{"formula": "At2Ce2Ge", "sg": "P-3m1", "xc": "r2SCAN+rVV10", "mean Bader basin volume V_Bader of Ce [Å3]": 23.6, "mean Bader basin volume V_Bader of Ge [Å3]": 37.2, "mean Bader basin volume V_Bader of At [Å3]": 52.1}
{"formula": "Ce2MnN3", "sg": "Immm", "xc": "r2SCAN", "mean Bader basin volume V_Bader of Ce [Å3]": 16.8, "mean Bader basin volume V_Bader of Mn [Å3]": 11.4, "mean Bader basin volume V_Bader of N [Å3]": 12.5}